Task: estimate the r²SCAN result for Ca₃Ag₄Al₄ [I4̄3m].
Answer: Fermi-level DOS projected onto Ca 3d orbitals (per eV per Ca atom) 0.89, Fermi-level DOS projected onto Ag 4d orbitals (per eV per Ag atom) 0.064 and Fermi-level DOS projected onto Al 3p orbitals (per eV per Al atom) 0.61

Q: What does r²SCAN give for Y₄Ir₂Zn [R3̄m]?
A: The product of resistivity and electron mean free path along the least favourable axis is 14.6 ×10⁻¹⁶ Ω m².

Q: What does r²SCAN give for Sc₃Zr₄Al [Immm]?
A: The reflectance at 450 nm is 58 %, the reflectance at 550 nm is 56 %, the reflectance at 633 nm is 56 % and the reflectance at 650 nm is 56 %.

Q: What does HSE give for Sn impurity on the Ga site at the Pt(311)/GaN(101̄0) interface (2D concentration of 2.02×10¹⁴ atoms per cm²) (remark: a lone dopant may differ; an idealized interface; the same calculation in r2SCAN failed its lab check on Si and Ge)?
A: The electron barrier height is 1.66 eV and the φB,p is 1.53 eV.